Crystal  Symmetry  Functional  Valence band edge splitting ΔE_v between spin channels [eV]  Fully spin-polarised energy range at the bottom of the conduction band [eV]
cubic GaPuF6  Fm-3m  r2SCAN+U  4.13  1.08
rhombohedral SrMnF6  R-3m  r2SCAN+U  0.06  0.68
monoclinic BaCmCl5  C2/c  r2SCAN+rVV10  0.22  0.77
monoclinic CuV5O12  C2  r2SCAN+U  0.17  0.48